First-principles data

Crystal	Space group	Case	Functional	Remark	Result
InSI	P21/c	-	r2SCAN+rVV10	-	magnitude of CQ(S) 13.6 MHz; highest S NQR frequency 7.11 MHz; electric field gradient (EFG) Vzz at iodine nuclei 44.5 ×10²¹ V/m²; ηQ(I) 0.47; magnitude of CQ(I) 741 MHz; highest I NQR frequency 214 MHz
Cu₄Na₂S₃	C2/m, No. 12	sulfur vacancy, most favourable growth environment for this defect, position 4i, (x, y, z) = (0.35, 0, 0.46)	r2SCAN with HSE06 band edges	further charges may be stable	ΔEf(q = 0) with the Fermi energy at the VBM 1.60 eV